Computed values

Task: estimate the DFT-r2SCAN result for the Mössbauer hyperfine parameters of 151Eu in EuFeH6Na (No. 216).
Answer: δ_IS (Eu, rel. to EuF3) -7.5 mm/s, Mössbauer quadrupole coupling of europium 6.15 mm/s, electric field gradient V_zz at Eu 4.89 ×10²¹ V/m² and η_Q(Eu) 0.00